Calculated properties

the RPA on formation and cohesion (on r²SCAN's orbitals) run on intermetallic Tc₃Os in No. 194 finished: cohesive energy E_coh from ACFDT-RPA = 7.44 eV atom⁻¹, RPA formation energy = -0.068 eV atom⁻¹
the RPA on formation and cohesion (on r²SCAN's orbitals) run on SiSeS in P21/c finished: cohesive energy E_coh from ACFDT-RPA = 3.83 eV atom⁻¹, RPA formation energy = -0.64 eV atom⁻¹
the RPA on formation and cohesion (on r²SCAN's orbitals) run on Sr₂Ga₂O₅ (strontium gallium oxide) in No. 46 finished: cohesive energy E_coh from ACFDT-RPA = 4.94 eV atom⁻¹, RPA formation energy = -2.63 eV atom⁻¹